crystal  symmetry  method  remark  result
UNaS4  R-3m, No. 166  MS-PBEl  -  unit cell volume (hexagonal axes) 429.8 Å³; number of atoms in the cell 18
Hf3GeO8  Cmmm, No. 65  r2SCAN meta-GGA  -  volume of the unit cell 246.3 Å³; number of atoms in the cell 24
InMg2LuTe5  P3m1, No. 156  r2SCAN+rVV10  -  unit cell volume 545.4 Å³; number of atoms in the cell 18
In4PtCa  Cmcm, No. 63  r2SCAN meta-GGA  -  conventional cell volume 566.6 Å³; number of formula units Z 4; volume per atom 23.61 Å³
TaBiPbSrO6  Cm, No. 8  SevenNet-0 (machine-learned potential)  -  unit-cell volume 350.2 Å³; number of formula units Z 2
Bi2Cd2NaK3O  Immm, No. 71  r2SCAN meta-GGA  -  unit cell volume 513.2 Å³; number of formula units Z 2; volume per atom 28.51 Å³
AuMn  P4/mmm, No. 123  r2SCAN meta-GGA  -  conventional cell volume 32.90 Å³; number of formula units Z 1
Ti2SiO  Cmmm, No. 65  MACE-MPA-0 (machine-learned potential)  doubtful: it relaxed to a cell whose proportions differ from the given one's by over 8%  cell volume V (8 atoms) 106.8 Å³; volume per atom 13.35 Å³